{"formula": "Cd5Ir6Al", "sg": "Immm", "xc": "WC", "mean density of states in a window of roughly ±0.4 eV centred on EF [states/eV per atom]": 0.862}